{"formula": "ordered InAs0.4Sb0.6", "sg": "Cm", "xc": "HSE06", "calculated HOMO-LUMO gap [eV]": 0.124}
{"formula": "Bi2CdHf6", "sg": "P-62m", "xc": "HSE06", "enthalpy of formation [eV/atom]": -0.11}
{"formula": "Cu3AsO4", "sg": "P-43m", "xc": "r2SCAN", "principal component of the electric field gradient at the copper site [×10²¹ V/m²]": 5.60, "Cu quadrupolar asymmetry parameter ηQ": 0.00, "absolute value of the nuclear quadrupole coupling constant of copper [MHz]": 29.8, "highest ν_NQR(Cu) [MHz]": 14.9, "principal component of the electric field gradient at the arsenic site [×10²¹ V/m²]": 0.00, "principal component of the electric field gradient at the oxygen site [×10²¹ V/m²]": 12.0}
{"formula": "Rb2Hg2SnTe4", "sg": "C2/m", "case": "interstitial H, in the growth that favours it most", "xc": "r²SCAN+rVV10 with HSE06 band edges", "ΔHf (EF = E_VBM + Eg/2) [eV]": 1.30}
{"formula": "ZrInCuSe2S", "sg": "Cmcm", "xc": "r²SCAN+SOC", "remark": "The undoped crystal's own electrons and holes change the coefficient by 10 μV/K or more up to 10¹⁸ per cm³ at 600 K and up to 10¹⁹ at 900 K, and the second set's often at heavier doping and lower temperature too. Those values hang on the gap, and on giving electrons and holes the same relaxation time. r2SCAN usually makes a gap too narrow. HSE06 gives these bands a gap of 0.79 eV", "conductivity-to-relaxation-time ratio (undoped, c direction, 300 K) [×10¹⁸ per Ω m s]": 0.00032, "conductivity-to-relaxation-time ratio (undoped, c direction, 600 K) [×10¹⁸ per Ω m s]": 0.063, "conductivity-to-relaxation-time ratio (undoped, c direction, 900 K) [×10¹⁸ per Ω m s]": 0.47}
{"formula": "Ga3BiTe6", "sg": "R3m", "xc": "TASK", "calculated E_gap [eV]": 0.00}
{"formula": "GaCuTeSe", "sg": "I212121", "case": "electrons", "xc": "HSE06+SOC", "thermopower S with 1e+18 carriers/cm³ at 600 K [μV/K]": -322, "thermopower S with 1e+19 carriers/cm³ at 600 K [μV/K]": -154, "thermopower S with 1e+20 carriers/cm³ at 600 K [μV/K]": -93}
{"formula": "GeN", "sg": "Pnnm", "xc": "PBEsol", "incompressibility [GPa]": 73}
{"formula": "In2AsAlSb4", "sg": "Pm", "xc": "r2SCAN", "DOS near EF (about ±0.2 eV) [states/eV per atom]": 0.051}
{"formula": "hexagonal GeSb2Te4", "sg": "R-3m", "case": "electrons", "xc": "HSE06+SOC", "(S²σ/τ)_max at room temperature [×10¹⁰ W/(m K² s)]": 32}
{"formula": "CuHf5Sb3", "sg": "P63/mcm", "xc": "r2SCAN", "average interband contribution to Im(ε) in the 800–2500 nm range": 37}
{"formula": "Pd4BaSi2", "sg": "P42/mnm", "xc": "r2SCAN", "C_abs/V of a small sphere in water (400–700 nm) [μm²/μm³]": 21, "C_abs/V of a small sphere in water (700–1350 nm) [μm²/μm³]": 5.9}